First-principles data

1. Ra2YTaO6 in Fm-3m: PBEsol, quasi-harmonic to first order orientationally averaged linear TEC α at T = 300 K (GGA-PBEsol) 7.1 ×10⁻⁶ K⁻¹, average αL (PBEsol, 300–1000 K) 8.0 ×10⁻⁶ K⁻¹, average Grüneisen parameter at 300 K (PBEsol) 1.36, (∂P/∂T)_V at 300 K from PBEsol 3.10 MPa/K